Computed values

According to DFT (r2SCAN), Ag3 Bi4 Li9 (#215) has a magnetic moment per formula unit of 0.00 μB.

At the hybrid DFT (HSE06) level, Co1 Cu4 S7 Si2 (#5) (remark: not the ground state) shows a net moment m per formula unit of 3.00 Bohr magnetons.

According to r2SCAN+U, Fe1 O6 Ta1 Zn2 (#11) has a net magnetic moment of 0.00 μB per formula unit.

According to DFT (r2SCAN), Al8 Sr1 Th3 (#191) has a total spin moment per formula unit of 0.00 μB.

According to hybrid DFT (HSE06), Ba2Ag4PbS5 (R-3m) has a net magnetic moment of 0.00 μB/formula unit.

At the PBE+U level, Co2 Cr2 O7 (#43) shows a total magnetic moment per formula unit of 0.00 μB.

According to DFT-PBE, Ga1 H1 Mn3 (#99) has a magnetic moment of 0.00 μB per formula unit.

At the r2SCAN+rVV10 level, Ba1 Se3 (#113) shows a total magnetic moment per formula unit of 0.00 μB.